When orthorhombic KNbO3 is calculated with the Bethe-Salpeter equation for an X-ray absorption spectrum (on r²SCAN's bands) (remark: at one of O's 2 sites), the σ_abs at the first O K-edge XAS peak (BSE) is 1.58 Mb.

We ran DFT-r2SCAN on Ti3GeO8 (Immm) and found that its electron band mass is 1.07 m_e.

We ran r²SCAN and r²SCAN+rVV10 on CaGeSe2 (Pm) and found that its wavenumber of the highest-lying longitudinal polar phonon is 239 cm-1.

We ran DFT-PBEsol on Ti3Ru4Al (Fmmm) and found that its mean atomic volume is 13.9 Å^3/atom.